Calculated properties

## Ti2Ge (space group P-62m), (11-21) surface, ending in TiGe over Ti and, on the other side, ending in 2 Ge over 2 Ti
DFT (r2SCAN) results
average surface energy of the two slab faces: 1.96 J m-2
average tensile surface stress (τ_11 + τ_22)/2: 2.0 N/m

## Al₂Co₃Mo (100) surface (space group P4/mmm), terminated by 3 Co over MoAl₂ and, on the other side, terminated by MoAl₂ over 3 Co
DFT (r2SCAN) results
average surface energy of the two slab faces: 2.95 J m-2
average tensile surface stress (τ_11 + τ_22)/2: 2.7 N/m

## IrNi₂Cr (101) surface (space group I4̄m2), terminated by Ni over Ni and Ir and, on the other side, terminated by Cr over Ir
DFT (r2SCAN) results
average surface energy of the two slab faces: 2.66 J m-2
average tensile surface stress (τ_11 + τ_22)/2: 1.5 N/m

## FeSr₂O₄ (101) surface (space group I4/mmm), terminated by FeO over O and, on the other side, terminated by O over Sr
DFT (r2SCAN) results
average surface energy of the two slab faces: 1.39 J m-2
average tensile surface stress (τ_11 + τ_22)/2: 0.2 N/m

## rhombohedral AlLiK₂F₆ (0001) surface, terminated by a half-occupied layer of Li over K and, on the other side, terminated by a half-occupied layer of Li over KF₃
DFT (r2SCAN) results
average surface energy of the two slab faces: 0.58 J m-2
occupied surface-state level above the bulk VBM: 0.48 eV
average tensile surface stress (τ_11 + τ_22)/2: -0.3 N/m

## InScSe₂ (0001) surface (space group R3m), terminated by a half-occupied layer of In over Se
r²SCAN+rVV10 results
average surface energy of the two slab faces: 0.24 J m-2
average tensile surface stress (τ_11 + τ_22)/2: 0.2 N/m

## La4Ge3 (space group I-43d), (110) surface, ending in Ge over LaGe and, on the other side, ending in LaGe over 2 La
DFT (r2SCAN) results
average surface energy of the two slab faces: 1.12 J m-2
average tensile surface stress (τ_11 + τ_22)/2: 0.2 N/m

## A15 SnMo₃ (110) surface, terminated by Sn over Mo and, on the other side, terminated by Mo over Mo and Mo
DFT (r2SCAN) results
average surface energy of the two slab faces: 2.48 J m-2
average tensile surface stress (τ_11 + τ_22)/2: 4.6 N/m

## calcium gallogermanate (Ca₃Ga₂Ge₄O₁₄) (space group C2), (201̄) slab, terminated by O over Ge and, on the other side, terminated by O over Ca and O
DFT (r2SCAN) results
average surface energy of the two slab faces: 1.06 J m-2
occupied surface-state level above the bulk VBM: 0.63 eV
average tensile surface stress (τ_11 + τ_22)/2: -0.3 N/m

## Bi₂Pd₂Ba (001) surface (space group P2₁/m), terminated by a half-occupied layer of Ba over Bi and, on the other side, terminated by a half-occupied layer of Ba over Pd
r²SCAN+rVV10 results
average surface energy of the two slab faces: 1.01 J m-2
average tensile surface stress (τ_11 + τ_22)/2: -0.2 N/m

## ZnIn2Te4 (space group I-4), (103) surface, ending in half a plane of In over Te
r²SCAN+rVV10 results
average surface energy of the two slab faces: 0.57 J m-2
average tensile surface stress (τ_11 + τ_22)/2: 0.2 N/m

## Pd₅MgTe (101) surface (space group P4/mmm), terminated by Pd over Pd and MgTe and, on the other side, terminated by Pd over Pd and Pd
DFT (r2SCAN) results
average surface energy of the two slab faces: 1.29 J m-2
average tensile surface stress (τ_11 + τ_22)/2: 0.6 N/m

## Ni₂UB₂C (001) surface (space group I4/mmm), terminated by UC over B and, on the other side, terminated by B over 2 Ni
DFT (r2SCAN) results
average surface energy of the two slab faces: 2.14 J m-2
average tensile surface stress (τ_11 + τ_22)/2: 1.2 N/m

## ordered Mg₀.₁₂₅Zn₀.₈₇₅O (001) surface (space group Cm), terminated by Zn₂O₂ over Zn₂O₂ and Zn₂O₂ and, on the other side, terminated by MgZnO₂ over Zn₂O₂
DFT (r2SCAN) results
average surface energy of the two slab faces: 1.19 J m-2
occupied surface-state level above the bulk VBM: 0.46 eV
average tensile surface stress (τ_11 + τ_22)/2: -1.2 N/m

## Al₄Ti₂Y (110) surface (space group I4/mmm), terminated by YAl₂ over Al and, on the other side, terminated by Al over 2 Ti
DFT (r2SCAN) results
average surface energy of the two slab faces: 1.62 J m-2
average tensile surface stress (τ_11 + τ_22)/2: 1.8 N/m

## Mg₁₂Ba (100) surface (space group I4/mmm), terminated by a half-occupied layer of Mg over Mg and 4 Mg and, on the other side, terminated by a half-occupied layer of Mg over BaMg₄
DFT (r2SCAN) results
average surface energy of the two slab faces: 0.77 J m-2
average tensile surface stress (τ_11 + τ_22)/2: 0.3 N/m

## InNi₂La (100) surface (space group Pmma), terminated by LaNiIn over Ni and, on the other side, terminated by Ni over LaNiIn
DFT (r2SCAN) results
average surface energy of the two slab faces: 1.22 J m-2
average tensile surface stress (τ_11 + τ_22)/2: 0.9 N/m

## ZrSc₄N₅ (011) surface (space group Immm), terminated by a half-occupied layer of Sc over N and Zr and, on the other side, terminated by a half-occupied layer of Sc over N, Sc, N, Sc, N and Sc
DFT (r2SCAN) results
average surface energy of the two slab faces: 2.18 J m-2
average tensile surface stress (τ_11 + τ_22)/2: 1.0 N/m

## type-II clathrate Na₂CsSi₁₇ (100) surface, terminated by 2 Na over 2 Si and, on the other side, terminated by 2 Si over 4 Si
DFT (r2SCAN) results
average surface energy of the two slab faces: 0.87 J m-2
average tensile surface stress (τ_11 + τ_22)/2: -0.2 N/m

## HfZrMnRh (space group P4mm), (101) surface, ending in Mn over Hf and, on the other side, ending in Zr over Rh
DFT (r2SCAN) results
average surface energy of the two slab faces: 2.55 J m-2
average tensile surface stress (τ_11 + τ_22)/2: 1.6 N/m

## BiInPd₂Ti₂ (211) surface (space group I4̄2d), terminated by a half-occupied layer of TiIn over Pd, TiBi and Pd and, on the other side, terminated by a half-occupied layer of TiIn over Pd and TiIn
DFT (r2SCAN) results
average surface energy of the two slab faces: 1.37 J m-2
average tensile surface stress (τ_11 + τ_22)/2: 0.5 N/m